{"compound": "monoclinic V₂LiCs₃Cl₉", "space_group": "No. 12", "method": "r2SCAN+U+rVV10", "total magnetic moment [μB per formula unit]": 0.00}
{"compound": "CsCdAsO4", "space_group": "Cc", "method": "DFT-r2SCAN", "total magnetic moment [μB per formula unit]": 0.00}
{"compound": "monoclinic Tm₂BaO₄", "space_group": "No. 11", "method": "DFT-PBE", "remark": "4f moments left out", "total magnetic moment [μB per formula unit]": 0.00}
{"compound": "cubic RhNi₃", "space_group": "No. 221", "method": "DFT-r2SCAN", "total magnetic moment [μB per formula unit]": 3.5}
{"compound": "cubic AgTeS", "space_group": "No. 198", "method": "r2SCAN+rVV10", "total magnetic moment [μB per formula unit]": 0.00}
{"compound": "trigonal Nb₂Ti₃Ge₃", "space_group": "No. 143", "method": "DFT-r2SCAN", "remark": "the magnetic order is undecided", "total magnetic moment [μB per formula unit]": 0.68}
{"compound": "tetragonal gadolinium molybdate", "space_group": "No. 113", "method": "DFT-r2SCAN", "remark": "the magnetic order is undecided", "total magnetic moment [μB per formula unit]": 0.00}
{"compound": "ZrAl2Mn3", "space_group": "P4/mmm", "method": "rMS-RPBEl", "remark": "another spin order may be lower", "total magnetic moment [μB per formula unit]": 9.03}
{"compound": "cubic Ni₂Yb₂O₇", "space_group": "No. 227", "method": "r2SCAN+U", "remark": "the magnetic order is undecided", "total magnetic moment [μB per formula unit]": 2.00}
{"compound": "rhombohedral Cr₂Pb₃O₆", "space_group": "No. 167", "method": "DFT-r2SCAN", "total magnetic moment [μB per formula unit]": 0.00}
{"compound": "tetragonal CdCu₂SiS₄", "space_group": "No. 82", "method": "r2SCAN+rVV10", "total magnetic moment [μB per formula unit]": 0.00}
{"compound": "tetragonal CuCoFe₂", "space_group": "No. 139", "method": "DFT-r2SCAN", "total magnetic moment [μB per formula unit]": 7.21}
{"compound": "monoclinic Rb₂TaO₄H", "space_group": "No. 8", "method": "DFT-r2SCAN", "total magnetic moment [μB per formula unit]": 0.00}
{"compound": "orthorhombic TiLiSiO₄", "space_group": "No. 63", "method": "DFT-HSE06", "total magnetic moment [μB per formula unit]": 0.00}
{"compound": "α-quartz germanium dioxide", "method": "r2SCAN+U+rVV10", "total magnetic moment [μB per formula unit]": 0.00}
{"compound": "monoclinic Cd₂CoO₃", "space_group": "No. 9", "method": "DFT (LDA)", "remark": "not the ground state", "total magnetic moment [μB per formula unit]": 3.17}